Simulation summary

Bi2NiO6Pb (#14), neutral point defect V_O by r2SCAN+rVV10 → total magnetic moment change ΔM upon vacancy formation 0.00 Bohr magnetons
InAlO3 (P63/mmc), neutral Al vacancy by r²SCAN → total magnetic moment change ΔM upon vacancy formation 3 Bohr magnetons
Al14Ga8Li7Mg3N31Sr8 (#1), neutral point defect V_Ga by r²SCAN → total magnetic moment change ΔM upon vacancy formation 1 Bohr magnetons
Ba3SeSi3Sn (#9), neutral point defect V_Se by r2SCAN+rVV10 → total magnetic moment change ΔM upon vacancy formation 0.86 Bohr magnetons
Pt11Ge6 (Amm2), neutral Pt vacancy by GGA-PBEsol → total magnetic moment change ΔM upon vacancy formation 0.00 Bohr magnetons
Ca2O4V (#55), neutral point defect Vac_V by r2SCAN+U → total magnetic moment change ΔM upon vacancy formation -5 Bohr magnetons
BaZn3Al2 (Pnma), neutral Zn vacancy by r²SCAN → total magnetic moment change ΔM upon vacancy formation 0.00 Bohr magnetons
GeSe (germanium monoselenide) (#166), neutral point defect V_Se by r2SCAN+D4 → total magnetic moment change ΔM upon vacancy formation 0.00 Bohr magnetons
Y2PbO (I-42d), neutral Y vacancy by r²SCAN → total magnetic moment change ΔM upon vacancy formation 0.00 Bohr magnetons
B4Co4La3N3 (#139), neutral point defect V_N by r²SCAN → total magnetic moment change ΔM upon vacancy formation 0.00 Bohr magnetons
orthorhombic strontium stannate (#62), neutral point defect V_O by r²SCAN → total magnetic moment change ΔM upon vacancy formation 0.00 Bohr magnetons